[hybrid DFT (HSE06)] CuAu-I ordered InGaAs2 (space group No. 115), Be incorporated on the Ga sublattice next to a H interstitial defect, ordered alloy: binding energy (positive if they attract) (Be_Ga(-1) + H_i(+1) → Be_Ga–H_i(0)) = 0.64 eV